Computed values

1. BaMnAl6 (space group P4/mmm, no. 123): MACE-MPA-0 (machine-learned potential) unit cell volume 166.2 Å³, number of formula units Z 1